Calculated properties

With r2SCAN meta-GGA, we obtain for Pd₅Ga (Cmmm, no. 65) an average Bader charge of Pd of -0.14 e and an average Bader charge of Ga of 0.72 e.
Calculations on K₂NaLuF₆ (Fm-3m, no. 225) with r2SCAN meta-GGA yield an average Bader charge of K of 0.91 e, an average Bader charge of Na of 0.90 e, an average Bader charge of Lu of 2.31 e and an average Bader charge of F of -0.84 e.
Calculations on Zr3CoC (Cmcm) with r2SCAN meta-GGA yield a heat of formation of -0.50 eV/atom.
With r2SCAN meta-GGA, we obtain for ScFe₄B₄ (P2₁/m, no. 11) a heat of formation of -0.30 eV/atom.